Calculated properties

r²SCAN+U gives MgMn₂V₂O₈ [Amm2, No. 38] (at 300 kelvin) a lattice contribution to the thermal conductivity parallel to a of 2.8 W m⁻¹ K⁻¹, a phonon thermal conductivity along b of 3.7 W m⁻¹ K⁻¹ and a LTC along the c-axis of 3.0 W m⁻¹ K⁻¹.

r²SCAN+U predicts that BaMnO₂Br [Cmcm, No. 63] (at 600 kelvin) has a lattice contribution to the thermal conductivity parallel to a of 1.9 W m⁻¹ K⁻¹, a phonon thermal conductivity along b of 0.68 W m⁻¹ K⁻¹ and a LTC along the c-axis of 4.6 W m⁻¹ K⁻¹.

r2SCAN gives Zn3BeO4 [Pmn21] (at 300 K) a phononic part of the thermal conductivity of 19 W m⁻¹ K⁻¹, an isotopically pure lattice thermal conductivity of 20 W m⁻¹ K⁻¹, a κ_lat (grain size 100 nm) of 8.8 W m⁻¹ K⁻¹, a phonon thermal diffusivity of 6.5 mm²/s, an isochoric volumetric heat capacity of 2.94 MJ/(m³ K) and a specific-heat-weighted anharmonic phonon linewidth in percent of frequency of 0.93.

r2SCAN gives Mg₃BN₃ (magnesium boron nitride) [P4/mmm, No. 123] (at 600 kelvin) a phononic part of the thermal conductivity of 7.3 W m⁻¹ K⁻¹, an isotopically pure lattice thermal conductivity of 7.4 W m⁻¹ K⁻¹, a κ_lat (grain size 100 nm) of 6.0 W m⁻¹ K⁻¹, a phonon thermal diffusivity of 2.1 mm²/s, an isochoric volumetric heat capacity of 3.43 MJ/(m³ K) and a specific-heat-weighted anharmonic phonon linewidth in percent of frequency of 4.8.

r²SCAN+U predicts that MnNb₄O₁₂ [P1, No. 1] (at 300 kelvin) has a lattice contribution to the thermal conductivity parallel to a of 5.2 W m⁻¹ K⁻¹, a phonon thermal conductivity along b of 5.0 W m⁻¹ K⁻¹ and a LTC along the c-axis of 4.0 W m⁻¹ K⁻¹.

r²SCAN+rVV10 gives KPrTe₂ [R-3m, No. 166] (at 300 kelvin) a phononic part of the thermal conductivity of 2.9 W m⁻¹ K⁻¹, an isotopically pure lattice thermal conductivity of 2.9 W m⁻¹ K⁻¹, a κ_lat (grain size 100 nm) of 2.3 W m⁻¹ K⁻¹, a phonon thermal diffusivity of 2.7 mm²/s, an isochoric volumetric heat capacity of 1.08 MJ/(m³ K) and a specific-heat-weighted anharmonic phonon linewidth in percent of frequency of 1.4.

r²SCAN+rVV10 gives SrIn₂P₂ [P6₃/mmc, No. 194] (at 600 kelvin) a phononic part of the thermal conductivity of 3.6 W m⁻¹ K⁻¹, an isotopically pure lattice thermal conductivity of 3.6 W m⁻¹ K⁻¹, a κ_lat (grain size 100 nm) of 2.4 W m⁻¹ K⁻¹, a phonon thermal diffusivity of 2.3 mm²/s, an isochoric volumetric heat capacity of 1.56 MJ/(m³ K) and a specific-heat-weighted anharmonic phonon linewidth in percent of frequency of 2.8.

r2SCAN predicts that calcio-olivine (C2S) (at 300 kelvin) has a lattice contribution to the thermal conductivity parallel to a of 5.3 W m⁻¹ K⁻¹, a phonon thermal conductivity along b of 8.1 W m⁻¹ K⁻¹ and a LTC along the c-axis of 8.9 W m⁻¹ K⁻¹.

r2SCAN gives α-Ta5Si3 [I4/mcm] (at 600 K) (remark: metallic, and in good metals electrons carry most of the heat; by r2SCAN, their part is 9.9 W/(m K) at 300 K; the lattice part leaves out scattering by electrons, so may be too high) a lattice contribution to the thermal conductivity parallel to a of 6.0 W m⁻¹ K⁻¹, a phonon thermal conductivity along b of 6.0 W m⁻¹ K⁻¹ and a LTC along the c-axis of 5.5 W m⁻¹ K⁻¹.

r2SCAN gives Zr₂Pt₂GaBi [I-42d, No. 122] (at 300 kelvin) a lattice contribution to the thermal conductivity parallel to a of 9.0 W m⁻¹ K⁻¹, a phonon thermal conductivity along b of 9.0 W m⁻¹ K⁻¹ and a LTC along the c-axis of 8.3 W m⁻¹ K⁻¹.

r²SCAN+U predicts that trirutile Cr₂WO₆ (at 300 kelvin) has a phononic part of the thermal conductivity of 27 W m⁻¹ K⁻¹, an isotopically pure lattice thermal conductivity of 27 W m⁻¹ K⁻¹, a κ_lat (grain size 100 nm) of 12 W m⁻¹ K⁻¹, a phonon thermal diffusivity of 9.4 mm²/s, an isochoric volumetric heat capacity of 2.85 MJ/(m³ K) and a specific-heat-weighted anharmonic phonon linewidth in percent of frequency of 0.84.

r2SCAN predicts that LaBiSnO₆ [P-31c, No. 163] (at 300 kelvin) has a phononic part of the thermal conductivity of 6.2 W m⁻¹ K⁻¹, an isotopically pure lattice thermal conductivity of 6.2 W m⁻¹ K⁻¹, a κ_lat (grain size 100 nm) of 4.2 W m⁻¹ K⁻¹, a phonon thermal diffusivity of 2.8 mm²/s, an isochoric volumetric heat capacity of 2.19 MJ/(m³ K) and a specific-heat-weighted anharmonic phonon linewidth in percent of frequency of 1.3.